1. Sr₂CoBiO₆ (I4/m, #87): r²SCAN-L net magnetic moment 0.01 μB per formula unit
2. MoAl3B8 (Fmmm): DFT (r2SCAN) net magnetic moment 0.00 μB per formula unit
3. FeGeSi3 (Pnma): DFT (PBE) net magnetic moment 0.00 μB per formula unit
4. K₂Au₃Tl (Pmma, #51): DFT (PBE) net magnetic moment 0.00 μB per formula unit